MnSe (100) on top of CdO (100) by r2SCAN+rVV10 → interface separation energy 0.80 J m-2, minimum interfacial distance 2.09 Å, interface dipole Δ 0.47 eV
cubic FeSrO3, biaxially strained by +1.5% in the (110) plane by r2SCAN+rVV10 → DOS near EF (about ±0.2 eV) 0.155 states/eV per atom, spin polarization near EF 26.38 %, maximum spin magnetic moment on a single atom 3.404 Bohr magnetons; vs expt.: unstrained FeSrO3 (cubic perovskite, Pm-3m): ordered moment = 2.7 μB (for Fe, spiral order, near-stoichiometric oxygen)
trigonal GaPtTe3Cl (space group P-3m1, No. 164) by r2SCAN+D4 → average volume per atom 28.7 Å³ per atom
monoclinic CsTh2P3O12 (space group C2/c, No. 15), conduction electrons by r2SCAN + spin-orbit coupling (remark: The electrons are so heavy that they may hop rather than move in bands, which the calculation assumes) → Seebeck coefficient S at T = 300 K and doping concentration 1e+18 cm⁻³ -786 μV/K, Seebeck coefficient S at T = 300 K and doping concentration 1e+19 cm⁻³ -588 μV/K, Seebeck coefficient S at T = 300 K and doping concentration 1e+20 cm⁻³ -389 μV/K, Seebeck coefficient S at T = 300 K and doping concentration 1e+21 cm⁻³ -189 μV/K
Hf3Si2 (space group P4/mbm), at 600 K by r2SCAN → median phonon mean free path for heat conduction 72 nm, median phonon group velocity (heat-carrying modes) 2.4 km s⁻¹, median lifetime of the phonons responsible for heat conduction 36 ps
orthorhombic PbLiRb2Cl5 (space group Cmc2_1, No. 36) by r2SCAN+rVV10 → mean Rb Bader volume 27.1 Å³, mean Li Bader volume 3.7 Å³, mean Pb Bader volume 24.9 Å³, mean Cl Bader volume 35.4 Å³
monoclinic Ga2MgGeO6 (space group P2_1/c, No. 14) by r2SCAN → volumetric mass density 5.18 g cm⁻³, energy relative to the most stable decomposition products 9 meV atom⁻¹, cohesive energy of the solid 5.04 eV per atom
orthorhombic Ba2GeO4 (space group Pnma, No. 62) by r2SCAN → upper limit of the phonon spectrum 757 cm-1, maximum ωLO(Γ) 757 cm-1, average phonon frequency ⟨ω⟩ 290 cm-1, first-moment Debye temperature 557 K, max. phononic bandgap width 214 cm-1, zero-point vibrational energy (ZPVE) 54.0 meV atom⁻¹